Ru7Ni3 in Amm2 | PBE | volume of the conventional unit cell (Z = 2): 260.0 Å³
Sr2GeP4 in I-42d | r2SCAN | conventional cell volume (Z = 4): 695.0 Å³
TaMoWAl in I4/mmm | EAM (force field) (remark: doubtful: it relaxed to a cell whose proportions differ from the given one's by over 8%) | conventional cell volume (16 atoms): 267.5 Å³ | volume per atom: 16.72 Å³
YGaSiGe in P4/mmm | HISS+SOC | unit cell volume (Z = 2): 150.4 Å³ | volume per atom: 18.80 Å³
Ag2Ru3Te7 in Pmn21 | r2SCAN | unit cell volume (Z = 2): 560.9 Å³
Al4PAs2Sb in Amm2 | PET-OMAD-S+D3(BJ) (machine-learned potential) | cell volume V: 368.2 Å³ | number of atoms in the cell: 16 | volume per atom: 23.01 Å³
Sc2MnCo in Fm-3m | r2SCAN | volume of the unit cell: 279.7 Å³ | number of formula units Z: 4
NbSeCl in P-3m1 | vdW-DF-cx | unit cell volume: 122.7 Å³ | number of formula units Z: 2